When Ge incorporated on the Si sublattice complexed with Mg incorporated on the Si sublattice in beta-Si₃N₄ in P6₃/m is calculated with r2SCAN (remark: Ge_Si–Mg_Si(-2) is lower with its parts further apart), the lowest energy found relative to the nearest-neighbour configuration for defects 3.89 Å apart in charge state -2 is -0.20 eV. When P incorporated on the Si sublattice complexed with Y incorporated on the Hf sublattice in zircon-type HfSiO₄ is calculated with r2SCAN, the lowest energy found relative to the nearest-neighbour configuration for defects 4.65 Å apart in charge state 0 is 0.24 eV. We ran r2SCAN on Mg incorporated on the Zn sublattice complexed with the Zn vacancy in InGaZnO₄ in P2/m (an ordered alloy) and found that its lowest energy found relative to the nearest-neighbour configuration for defects 4.61 Å apart in charge state -2 is 0.04 eV and its lowest energy found relative to the nearest-neighbour configuration for defects 4.68 Å apart in charge state -2 is 0.06 eV.